First-principles data

Q: What does r2SCAN give for intermetallic ScAg$_2$Al$_5$ in Pmma, no. 51?
A: The unit cell volume is 268.6 Å³, the number of atoms in the cell is 16 and the volume per atom is 16.79 Å³.